DFT results

Crystal & Symmetry & Functional & Result \\
\hline
GaSbO4 (gallium antimonate) & P3121 & MACE-MPA-0 (machine-learned potential) & volume of the unit cell 289.8 Å³; number of formula units Z 3; volume per atom 16.10 Å³ \\
Sc2CuGa8 & P4/mmm & r2SCAN & volume of the unit cell (11 atoms) 184.0 Å³ \\
Zn2HgP6F6 & C2/m & r²SCAN+rVV10 & volume of the unit cell 476.2 Å³; number of atoms in the cell 30 \\
C15 NaPt2 & Fd-3m & r2SCAN & volume of the unit cell (Z = 8) 422.9 Å³ \\